| Crystal | Space group | System | Theory | Result | measured |
|---|---|---|---|---|---|
| AlSb | - | gap: HSE06, wavelength: 775, thickness: 500 | r2SCAN with independent particles and HSE06's gap | spread of the absorption onset energy E_onset between polarisations 0.00 eV; α at λ = 775 nm 0.00 per μm; theoretical maximum solar cell efficiency for a film 500 nm thick 5.1 %; high-frequency dielectric constant ε∞ in the independent-particle approximation 9.76 | electronic permittivity 10.24 (300 K) |
| ZnTaNbO6 | P1 | gap: HSE06, wavelength: 589, thickness: 500 | r2SCAN with independent particles and HSE06's gap | spread of the absorption onset energy E_onset between polarisations 0.15 eV; α at λ = 589 nm 0.00 per μm; theoretical maximum solar cell efficiency for a film 500 nm thick 0.0 %; high-frequency dielectric constant ε∞ in the independent-particle approximation 4.09; Abbe value 32.5 | - |